Simulation summary

formula  space group  system  measured  theory  remark  result
ZB indium phosphide  -  indium-site magnesium  InP (F-43m): defect level above the valence band 41 meV (for Mg, acceptor), defect level above the valence band 41 meV (for Mg, shallow acceptor)  DFT-HSE06  -  E(0/−) - E_VBM 0.04 eV; E_CBM - E(0/−) 1.37 eV
Zr5Te6(10-11)/calcium selenide (100) junction  -  -  -  r2SCAN+rVV10  -  d_min (film–substrate) 2.74 Å; interface dipole potential step ΔV 0.59 eV
molybdenite (molybdenum disulfide)  P63/mmc, #194  molybdenum-site zinc  -  r2SCAN+rVV10 with HSE06 band edges  further charges may be stable  E(0/−) - E_VBM 0.37 eV; E_CBM - E(0/−) 1.11 eV; E_CBM - E(−/2−) 0.43 eV
Cs-Au compound Cs2Au3  R-3m, #166  -  -  DFT-r2SCAN  -  width of the spectral range with hyperbolic behavior 0.00 eV; C*ab 4; lightness in CIE L*a*b* colour space 65; a* -2; colour coordinate b* 3; minimum plasma energy over polarizations 1.74 eV
EuAlF5  Immm  -  -  DFT-r2SCAN  -  energy above the hull (EAH) 57 meV atom⁻¹; cohesive energy 5.38 eV/atom; density 4.33 g/cm³
C12H16I3KMnO15  P1, #1  -  -  r2SCAN+U+rVV10  -  Pugh ratio (K/G) 2.49; longitudinal sound velocity 3.61 km/s; transverse sound velocity 1.85 km/s; average elastic wave velocity vm 2.07 km/s; θ_Debye 272 K; κph,min 0.79 W/(m·K)
Rb2RhF8  C2/m  -  -  DFT-r2SCAN  -  electron effective mass for density of states calculations 41 m₀; 300 K effective density of conduction-band states NC 6.5e+21 cm^-3; energy separation to the next conduction band of the same spin 0.00 eV; valence band DOS mass 24 m₀; splitting between the top valence band and the next same-spin band 0.20 eV
HfNiC  P-62m  -  -  DFT-HSE06  doubtful: the average over energy may be far from the value at the Fermi level itself, and can even change the other way  density of electronic states g(E) within roughly 0.2 eV on either side of the Fermi level 0.091 states/eV per atom
Sc-Co compound Sc5Co  C2/m, #12  -  -  r2SCAN+DMFT at 600 K with a fixed double counting  -  smaller of the magnetic-ion shares of the valence and conduction band edge states in DMFT, taken as 0 when no gap exists or a wide band sets it 0.00 %
VNi2Ga on InAlAs2(001)  -  -  -  DFT-r2SCAN  -  γ_int 0.39 J/m²
Hf2Ir6B (hafnium iridium boride)  Fm-3m, #225  -  -  DFT-r2SCAN  -  Hf-5d N(EF) per eV per Hf atom 0.067; Ir-5d N(EF) per eV per Ir atom 0.45; B-2p N(EF) per eV per B atom 0.061
Rh-Al compound Rh3Al4  R-3m, #166  -  -  DFT-r2SCAN  -  ρ × λ (worst axis) 18.4 ×10⁻¹⁶ Ω m²
Y-Sc-Mg compound YSc4Mg5  P4/mmm, #123  -  -  DFT-r2SCAN  -  magnetic moment 0.03 μB/atom
amorphous 49.3La2O3-25.4HfO2-25.4ZrO2 (mol%)  -  -  -  r2SCAN+rVV10  a learned potential made the glass  density 6.662 g/cm³; Young modulus 96.538 GPa; average cation coordination 6.595; mean bond length 2.365 Å; E_form -3.725 eV/atom
Ca2CdSb2 (calcium cadmium antimonide)  Pnma, #62  -  -  r2SCAN+rVV10  -  u_rms(Sb) along a at 298 K 0.127 Å; rms displacement of Sb along the b axis at 298 K 0.091 Å; √⟨u_c²⟩ of Sb at 298 K 0.101 Å
Y-Sc-Zn compound YSc2Zn2  P4/mbm, #127  -  -  DFT-r2SCAN  -  ε1 at 633 nm -6.1; imaginary part of the dielectric function at 633 nm 10